DFT results

Q: What does HSE06 give for U2O2Te [No. 139]?
A: The theoretical lowest direct bandgap is 0.69 eV.

Task: estimate the r2SCAN0 result for B4C [No. 8] (at the r2SCAN geometry).
Answer: theoretical lowest direct bandgap 4.98 eV
In the lab, B4C (rhombohedral, R-3m) shows a band gap of 2.1 eV (298 K, listed as direct).